DFT results

compound	symmetry	method	reflectivity at 450 nm [%]	reflectivity at 550 nm [%]	reflectivity at 633 nm [%]	reflectivity at 650 nm [%]
BaAu4	I4/mmm	r²SCAN	40	48	56	59
Li2AuSn2	I41/amd	r²SCAN	43	34	35	37
BaSc2Pt9	R-3m	r²SCAN	60	62	66	66
YRu2Sb2	I4/mmm	r²SCAN	38	44	45	45
Ir2ZrAl	P4/mmm	r²SCAN	48	45	43	43
Sr5CaZn6	Cmmm	r²SCAN	61	62	59	58
Sr2Co4GaSi3	P4mm	r²SCAN	43	40	40	42
ScMg2Pd5	I4/mmm	r²SCAN	62	57	51	51
LiMgPtSb	F-43m	r²SCAN	45	44	44	44
La4RhSi	C2/c	r²SCAN	52	56	56	56
V2CoIr2CuAl2	P-4m2	r²SCAN	53	47	44	43